C11b WSi2 by DFT (LDA) → conventional cell volume (Z = 2) 78.82 Å³, volume per atom 13.14 Å³
KH (Fm-3m) by DFT-PBEsol → conventional cell volume 176.0 Å³, number of atoms in the cell 8, volume per atom 22.00 Å³
TiW2Al5 (P4/mmm) by PET-MAD-S 1.6 (machine-learned potential) → conventional cell volume (Z = 1) 121.6 Å³
BaAl2ZrO6 (R32) by SevenNet-l3i5 (machine-learned potential) → conventional cell volume (hexagonal axes) 334.3 Å³, number of atoms in the cell 30
Na6IrO6(O2) (P-1) by DFT (r2SCAN) → conventional cell volume 183.3 Å³, number of atoms in the cell 15
Ti2ZrMoC4 (C2/m) by DFT-PBE → conventional cell volume (16 atoms) 174.2 Å³
SiS2 (Pna2_1) by PET-OMAD-S (machine-learned potential) → conventional cell volume (12 atoms) 258.8 Å³
L12 AlCu3 (Pm-3m) by EAM (force field) → conventional cell volume 47.93 Å³, number of formula units Z 1
AuCuZnAl (F-43m) by r²SCAN+rVV10 → conventional cell volume (16 atoms) 226.3 Å³, volume per atom 14.14 Å³
Mn2V3Te8 (C2/m) by r²SCAN+rVV10 → conventional cell volume 673.9 Å³, number of formula units Z 2
RbLi2Sb (Amm2) by hybrid DFT (HSE06) → conventional cell volume (8 atoms) 248.5 Å³
RaSbO2Br (Cmcm) by DFT (r2SCAN) → conventional cell volume 478.6 Å³, number of formula units Z 4
Zr3CuN (Cmcm) by DFT (r2SCAN) → conventional cell volume (20 atoms) 331.4 Å³, volume per atom 16.57 Å³
MgZnSe2 (P4/mmm) by DFT-PBEsol → conventional cell volume 77.09 Å³, number of atoms in the cell 4
Y4Ga3Au (Cm) by DFT-PBEsol → conventional cell volume (16 atoms) 370.8 Å³, volume per atom 23.18 Å³
MgS (Cmc2_1) by DFT-PBEsol → conventional cell volume (8 atoms) 180.2 Å³
CaY2V2O8 (P-42_1m) by r²SCAN+U → conventional cell volume (Z = 2) 335.7 Å³
BaPb2Cl6 (P31m) by vdW-DF-cx → conventional cell volume 245.4 Å³, number of formula units Z 1, volume per atom 27.27 Å³
Sr2Ir2Sn (C2/c) by DFT (r2SCAN) → conventional cell volume 495.8 Å³, number of atoms in the cell 20, volume per atom 24.79 Å³
ScGa2Al2N5 (Cm) by DFT-PBE → conventional cell volume 192.7 Å³, number of atoms in the cell 20
B20 FeSi by DFT-PBEsol → conventional cell volume (Z = 4) 85.54 Å³
Ba3In2AsP3 (Cm) by DFT (r2SCAN) → conventional cell volume 548.5 Å³, number of formula units Z 2
Ti4GaC2Se (P-6m2) by DFT (r2SCAN) → conventional cell volume 108.4 Å³, number of atoms in the cell 8
BaZrS3 (R-3c) by MACE-MPA-0 (machine-learned potential) → conventional cell volume (hexagonal axes, Z = 6) 764.2 Å³
rocksalt VN (Fm-3m) by DFT (r2SCAN) → conventional cell volume (Z = 4) 69.22 Å³
CsAgS (Cmcm) by r²SCAN+rVV10 → conventional cell volume (12 atoms) 384.6 Å³
Rb2MgHgF6 (Fm-3m) by WC → conventional cell volume 633.9 Å³, number of formula units Z 4
MoPt2-type VPt2 by HSEsol → conventional cell volume 83.51 Å³, number of formula units Z 2, volume per atom 13.92 Å³
SrZn2F6 (C2/m) by hybrid DFT (HSE06) → conventional cell volume 268.1 Å³, number of atoms in the cell 18
Cu3Au-type TiPt3 by HSEsol → conventional cell volume 58.45 Å³, number of atoms in the cell 4
KSbSe2 (Cc) by DFT (r2SCAN) → conventional cell volume (16 atoms) 645.9 Å³, volume per atom 40.37 Å³
MnIrO4 (C2/m) by rVV10 → conventional cell volume 136.7 Å³, number of formula units Z 2, volume per atom 11.39 Å³